DFT results

Calculations on TiNbO4 (space group P21212) (double counting: following, bands: r2scan, kelvin: 600, wavelength: 5000) with r²SCAN+DMFT at 600 K with no U on the anions yield a PM-phase bandgap Eg in the DMFT calculation of optical spectra of 0.0 eV, a reflectance at a wavelength of 5000 nm from dynamical mean-field theory of 73 %, an absorption coefficient at a wavelength of 5000 nm from dynamical mean-field theory of 16.7 per μm, a conductivity spectral weight from 0 to 0.5 eV in DMFT, normalised to its band-theory value of 61 %, a DMFT solar absorptance of a flat surface of 75 % and a visible light transmittance of a 10 nm metal film (DMFT) of 87 %.